r2SCAN meta-GGA gives CaLuPd2 (Fm-3m) a flat-surface absorptance averaged over the solar spectrum of 31 %, a localised surface plasmon Q factor (−ε1/ε2) for 633 nm light of 1.73, a reflectivity at 633 nm of 75 %, a T_vis (daylight, 10 nm thick film) of 54 %, a 633 nm reflectivity contrast between light polarizations of 0 points and a mean imaginary relative permittivity ε″ due to interband transitions in the 800–2500 nm range of 20.8.
r2SCAN meta-GGA gives TlFeSe₂ (P3m1) a ρ_calc of 6.28 g/cm³, a formation energy ΔEcp relative to the most competing phases of 157 meV atom⁻¹ and a cohesive energy of the solid of 3.28 eV/atom.
HSE06 hybrid DFT predicts that Pb2CuReO6 (P-1) has a calculated Eg (direct) of 2.90 eV.
DFT (PBEsol) predicts that tetragonal barium peroxide (at a pressure of 5 GPa) (remark: doubtful) has a lattice parameter c of 6.621 angstrom. Measurements on BaO2 (CaC2 type, I4/mmm) at ambient pressure find c = 6.841 Å.
HSE06 hybrid DFT gives sodium aluminum fluoride (Na₃AlF₆) (P2₁/c) a calculated band-gap energy of 9.48 eV.
DFT (PBEsol) predicts that CaF2-type platinum dialuminide (at a pressure of 1.5 GPa) has a lowest Γ-point phonon frequency excluding acoustic modes (imaginary reported as negative) of 243.6 cm^-1, an e-ph coupling constant of 0.402 and a mean free path of electrons at 300 K of 13.58 nm.
r2SCAN meta-GGA predicts that PbSi₃O₈ (Immm) (remark: doubtful: the cell and its end members may not have kept one structure) has a mixing energy relative to PbO₂ and SiO₂ in the P42/mnm structure of 221.6 meV atom⁻¹.
r2SCAN+rVV10 predicts that ordered Mg₀.₅Cd₀.₅I₂ (Cm) (gap: HSE06, wavelength: 589, thickness: 500) has a calculated EP at the smallest direct gap of 0.27 eV.
vdW-DF-cx predicts that ThBi₄Te (P4/nmm) has a ρ_calc of 10.36 g/cm³ and a D(EF) of 0.39 per eV per atom.
r2SCAN meta-GGA gives Ti2ReTc (Fm-3m) a ρ_calc of 10.61 g/cm³, a formation energy ΔEcp relative to the most competing phases of 27 meV atom⁻¹, a cohesive energy of the solid of 6.27 eV/atom and a D(EF) of 0.71 per eV per atom.
DFT (PBEsol) gives PbTiS₂ (R3̄m) a volume of 21.3 Å3/atom.
DFT (PBEsol) predicts that fluorite-type PtGa₂ (Fm3̄m) has an ω_log of 8.6 meV, a London penetration depth λL in the clean limit of 31 nm, a ξ0 (clean limit) of 480 nm, a Fermi-surface variation of the superconducting energy gap Δ of 19 % and a λ × mean-squared phonon energy of 110 meV².
r2SCAN+U predicts that Fe2O3 (P-31c) has a Js of 0.00 T and a FM stabilisation energy against the most favourable competing order of -261 meV per magnetic atom. When Fe2O3 (maghemite (gamma)) is measured, the saturation magnetisation is 0.478 T.
Vashishta (force field) gives 2H-silicon carbide a lowest Γ-point phonon frequency excluding acoustic modes (imaginary reported as negative) of 262.9 cm^-1.
MACE-MPA-0 (machine-learned potential) gives LaYCO (R3m) a VRH shear modulus G of 69.13 GPa, a VRH-averaged elastic modulus E of 176.2 GPa, a second-order elastic constant C11 of 222.1 GPa, a second-order elastic constant C12 of 85.21 GPa, a second-order elastic constant C13 of 83.79 GPa and a second-order elastic constant C33 of 220.5 GPa.
MACE-MPA-0 (machine-learned potential) gives Pb₂SnTiO₆ (P4mm) (remark: without LO-TO splitting) a highest phonon wavenumber at q = 0 (without LO–TO splitting) of 740 cm^-1.
r2SCAN meta-GGA gives KYTiO₄ (Pnma) a ρ_calc of 3.64 g/cm³, a formation energy ΔEcp relative to the most competing phases of 51 meV atom⁻¹ and a cohesive energy of the solid of 6.23 eV/atom.
GW (G0W0@PBE) predicts that InAl2Sb2As (I-4m2) has a calculated band-gap energy of 1.02 eV.
PET-MAD-S 1.6 (machine-learned potential) predicts that NbWS₂Se₂ (Cm) (remark: doubtful: it includes the strain energy of another functional's geometry) has a formation energy per atom of -0.93 eV/atom.
r2SCAN meta-GGA predicts that YbRh₂P₂ (I4/mmm) has a ρ_calc of 9.59 g/cm³, a formation energy ΔEcp relative to the most competing phases of -26 meV atom⁻¹, a cohesive energy of the solid of 5.08 eV/atom and a D(EF) of 0.73 per eV per atom.
MACE-MPA-0 (machine-learned potential) gives Ta₃Ni (Pm3̄m) (remark: without LO-TO splitting) a highest phonon wavenumber at q = 0 (without LO–TO splitting) of 122 cm^-1.
DFT (PBEsol) predicts that NiRhAl₂ (P4/mmm) has a ρ_calc of 7.169 g/cm³, a mean nearest-neighbour (NN) spacing of 2.514 angstrom, a lattice parameter a of 2.931 angstrom, a lattice parameter c of 5.813 angstrom and a ⟨dNN⟩ (Rh site, 14-fold coordination) of 2.720 angstrom.
rSCAN predicts that CdAl4O7 (C2/c) (+2.4% uniaxial strain along [100]) (remark: doubtful) has a hole conductivity effective mass (directional harmonic mean) of 1.544 m0.
HSEsol predicts that Na₂PtS₂ (Cmc2₁) has a formation energy per atom of -1.02 eV/atom.
DFT (PBEsol) predicts that CsRbAg2F6 (I422) has a volume of 16.7 Å3/atom.
DD-r2SCANH predicts that α-lithium aluminum oxide (R3̄m) has a calculated band-gap energy of 10.98 eV.
PET-MAD-S 1.6 (machine-learned potential) predicts that TaVS₅ (Pm) has a lowest Γ-point phonon frequency excluding acoustic modes (imaginary reported as negative) of 32.51 cm^-1.
r2SCAN meta-GGA predicts that SrRuOsO₆ (P312) has a ρ_calc of 6.32 g/cm³, a formation energy ΔEcp relative to the most competing phases of -5 meV atom⁻¹ and a cohesive energy of the solid of 5.38 eV/atom.
r2SCAN meta-GGA predicts that TaCo₂Al₅ (I4/mmm) has a net magnetization of 0.00 μB/atom.
r2SCAN+rVV10 gives Y₂CuO₂I₃ (P4/nmm) a volume of 24.2 Å3/atom.
r2SCAN+rVV10 gives KBi(IO₃)₄ (P2₁2₁2) a formation energy per atom of -0.73 eV/atom.
HSE06 hybrid DFT gives Cu₂SiTe₃ (Cc) a calculated band-gap energy of 0.88 eV.